Calculated properties

Q: What does PBEsol give for Al5PAs4 (No. 119)?
A: The m_h* (harmonic average over directions) is 0.255 mₑ, the G_H is 40.71 GPa, the Hill Young's modulus E_H is 103.4 GPa, the c11 is 137.5 GPa and the c12 is 31.24 GPa.

Q: What does r²SCAN give for Pd6AlSb2 (P-62m)?
A: The partial DOS of Pd 4d states at E_F per eV and Pd atom is 0.11, the partial DOS of Al 3p states at E_F per eV and Al atom is 0.11, the partial DOS of Sb 5s states at E_F per eV and Sb atom is 0.068 and the partial DOS of Sb 5p states at E_F per eV and Sb atom is 0.25.

Q: What does r²SCAN give for LaMg5Cu2 (Immm)?
A: The elastic tensor component C44 is 18.1 GPa, the elastic tensor component C55 is 33.1 GPa and the elastic tensor component C66 is 44.0 GPa.

Q: What does r²SCAN give for Ti3CuAl3Ge2 (No. 189)?
A: The bulk elastic modulus is 131 GPa.

Q: What does r²SCAN with HSE06 band edges give for a La dopant on an Y site in cubic yttrium(III) oxide (8a position (0, 0, 0), optimal growth conditions for forming this defect)?
A: The defect formation energy at the valence band maximum (q = 0) is 0.28 eV, the defect formation energy at the valence band maximum (q = -1) is 5.57 eV and the defect formation energy at the valence band maximum (q = -2) is 11.41 eV.

Task: estimate the r²SCAN result for LaPdPt2Si2 (No. 164).
Answer: L* (CIELAB colour) 75, a* value 7, colour coordinate b* 10 and colour coordinate C* (CIELAB) 12

Q: What does r²SCAN give for La2PtCu3 (No. 69)?
A: The bulk elastic modulus is 84 GPa.

Q: What does r²SCAN give for Hf3Zr4TaN8 (No. 166)?
A: The spectral width of the indefinite-permittivity range is 0.00 eV and the mean imaginary part of the interband dielectric function from 800 to 2500 nm is 19.